Simulation summary

hexagonal NbV6Sn6 (space group P6/mmm, no. 191) by r2SCAN => volume of the unit cell (13 atoms) 235.4 Å³